Simulation summary

Calculations on CaSi2B2O8 (Pnma) (at 600 K) with r²SCAN yield a κph of 3.9 W/(m·K), a lattice thermal conductivity without isotope scattering of 4.0 W/(m·K), a phonon thermal conductivity κph in grains of size 100 nm of 3.3 W/(m·K), a lattice heat diffusivity of 1.2 mm²/s, a constant-volume heat capacity of 3.26 MJ/(m³ K) and a mode-heat-capacity-weighted average anharmonic linewidth as a percentage of frequency of 2.4.
With r²SCAN, we obtain for MnFe2Ni (I4/mmm) an ε″ (interband, 0.5 eV) of 21, an ε″ (interband, 0.75 eV) of 24, an ε″ (interband, 1 eV) of 26, an ε″ (interband, 1.25 eV) of 34, an ε″ (interband, 1.5 eV) of 35 and an ε″ (interband, 2 eV) of 28.